Computed values

We ran PET-OMat-S (machine-learned potential) on NiPtSi2 [Pmn21, No. 31] and found that its unit cell volume is 110.6 Å³ and its number of formula units Z is 2. We ran r²SCAN on Hg2Pb2TeSe3 [Fmm2] and found that its cell volume is 1150 Å³, its number of formula units Z is 4 and its volume per atom is 35.94 Å³.